| Crystal | Symmetry | Case | Method | Remark | Result |
|---|---|---|---|---|---|
| LaYO3 | Ibca | O diffusion via vacancies, ion charge: -2, path: the easiest | r2SCAN on a learned potential's paths | - | diffusion energy barrier 0.86 eV |
| rutile GeO2 | - | F hopping between interstitial positions, q=-1 | HSE | this method missed its lab check | activation energy for migration along [0 0 1] 0.07 eV |
| monoclinic ZrO2 | - | Ta hopping between interstitial positions, q=+2, unpaired electrons: 1 | RPA+ on r2SCAN's orbitals | this method missed its lab check | activation energy for migration along [1 0 1] 2.64 eV |
| Si2N2O | - | Cu migration by the interstitial mechanism, orthorhombic, charge 0, unpaired electrons: 1 | HSE | this method missed its lab check | activation energy for migration along [0 0 1] 0.27 eV |
| zinc blende ZnTe | - | Si hopping between interstitial positions, q=+2 | r²SCAN | this method missed its lab check | migration energy for three-dimensional diffusion 1.17 eV |
| chalcopyrite AgAlTe2 | - | Ag diffusion via vacancies, ion charge: 1, path: the easiest | HSE06 on a learned potential's paths | - | diffusion energy barrier 0.52 eV |
| zinc blende BAs | - | Al hopping between interstitial positions, q=+3 | RPA+ on r2SCAN's orbitals | this method missed its lab check | migration energy for three-dimensional diffusion 2.06 eV |
| bixbyite In2O3 | - | Fe hopping between interstitial positions, q=+2, unpaired electrons: 4 | RPA+ on HSE06's orbitals | this method missed its lab check | migration energy for three-dimensional diffusion 0.62 eV |
| La2O3 | P-3m1 | Co migration by the interstitial mechanism, hexagonal, charge 0, unpaired electrons: 1 | r²SCAN | - | Em in the (0 0 1) plane 0.59 eV; upper-bound migration barrier for 3D percolation 0.65 eV |
| polar orthorhombic HfO2 | - | Cu hopping between interstitial positions, q=+1 | r²SCAN | - | migration barrier Em in the [0 0 1] direction 1.09 eV; (0 1 0) in-plane migration barrier (upper bound) 1.60 eV; upper-bound migration barrier for 3D percolation 2.64 eV |
| zinc blende GaAs | - | Si hopping between interstitial positions, q=+2 | r²SCAN | - | migration energy for three-dimensional diffusion 1.01 eV |
| kesterite-type Cu2ZnGeS4 | - | Cu diffusion via vacancies, ion charge: 1, path: the easiest | r2SCAN on a learned potential's paths | - | diffusion energy barrier 1.01 eV |
| black dioptase (CuSiO3) | R-3 | Cu diffusion via vacancies, ion charge: 2, path: the easiest | r2SCAN on a learned potential's paths | - | diffusion energy barrier 1.70 eV |
| C | - | Zn migration by the interstitial mechanism, diamond-cubic, charge +2 | CCSD(T) embedded in RPA+ | - | migration energy for three-dimensional diffusion 0.91 eV |
| wurtzite ZnO | - | Ga hopping between interstitial positions, q=+3 | RPA+ on r2SCAN's orbitals | In r2SCAN a form with the displaced host atom further from the guest, or the host further rearranged, lies up to 0.3 eV below the lowest compact form; this method missed its lab check | Em in the (0 0 1) plane 1.49 eV |
| rhombohedral YOF | - | Li hopping between interstitial positions, q=+1 | HSE | The lowest form's or the saddle's largest moves, in the smaller cell and then in HSE06, add up to over 0.8 Å, so HSE06's value is less sure | Em in the (0 0 1) plane 1.91 eV |
| β-Si3N4 | - | Ag hopping between interstitial positions, q=+1 | CCSD(T) embedded in RPA+ | this method missed its lab check | activation energy for migration along [0 0 1] 0.05 eV |
| rhombohedral LaAlO3 | - | Ni hopping between interstitial positions, q=+1, unpaired electrons: 1 | r²SCAN | this method missed its lab check | migration energy for three-dimensional diffusion 2.03 eV |
| CsCl-type CsCl | - | Cl diffusion via vacancies, q=+1 | RPA+ on r2SCAN's orbitals | not checked against measurements | Em (shortest jump, 4.14 Å) 0.35 eV |
| SrTiO3 | I4/mcm | S migration by the interstitial mechanism, tetragonal, charge +2 | r²SCAN | - | migration barrier in all three dimensions 1.11 eV |
| SiGe | - | S migration by the interstitial mechanism, ordered zinc-blende, charge 0 | r²SCAN | The program warned of excitonic_instability at the lowest form or on the highest hop, so an electronic state may not be the lowest; At the highest saddle the closed shell isn't the lowest electronic state | migration energy for three-dimensional diffusion 1.61 eV |
| Y2O3 | Ia-3 | Fe migration by the vacancy mechanism, bixbyite, on Y's site, paired with a vacancy of Y, charge -3, unpaired electrons: 5 | HSE | - | migration barrier in all three dimensions 2.31 eV; highest saddle-point energy for solute jumps 2.10 eV |
| 4H-SiC | - | Li hopping between interstitial positions, q=+1 | HSE | this method missed its lab check | Em in the (0 0 1) plane 1.99 eV |
| zinc blende ZnS | - | vanadium hopping between interstitial positions, q=+2, unpaired electrons: 3 | HSE | By the program's test, r2SCAN's top is a crossing of two electronic states, and not a smooth saddle; this method missed its lab check | migration energy for three-dimensional diffusion 1.63 eV |
| ZnSe | - | Br migration by the interstitial mechanism, zinc-blende, charge -1 | RPA+ on HSE06's orbitals | this method missed its lab check | migration energy for three-dimensional diffusion 0.25 eV |
| Ga2O3 | C2/m | N migration by the vacancy mechanism, β-phase, on O's site, paired with a vacancy of O, charge -1 | HSE | - | migration barrier Em in the [0 1 0] direction 4.07 eV; highest saddle-point energy for solute jumps 3.82 eV |
| wolframite-type ScTaO4 | - | O diffusion via vacancies, ion charge: -2, path: the easiest | HSE06 on a learned potential's paths | - | diffusion energy barrier 1.21 eV |
| ZnAs2 | P21/c | Zn migration by the interstitial mechanism, path: the easiest | HSE06 on a learned potential's paths | - | diffusion energy barrier 0.57 eV |
| orthorhombic LaInO3 | Pnma | La migration by the vacancy mechanism, charge: 3, path: the easiest | r2SCAN on a learned potential's paths | - | diffusion energy barrier 3.02 eV |
| zinc blende AlAs | - | Pd hopping between interstitial positions, q=0 | HSE | The lowest form's or the saddle's largest moves, in the smaller cell and then in HSE06, add up to over 0.8 Å, so HSE06's value is less sure | migration energy for three-dimensional diffusion 0.07 eV |
| bixbyite Sc2O3 | - | La–vacancy pair moving on the Sc sublattice, q=-3 | r²SCAN | - | migration barrier in all three dimensions 2.78 eV |
| corundum Al2O3 | - | N–vacancy pair moving on the O sublattice, q=-1 | RPA+ on r2SCAN's orbitals | At the highest saddle the closed shell isn't the lowest electronic state; this method missed its lab check | migration energy for three-dimensional diffusion 5.34 eV |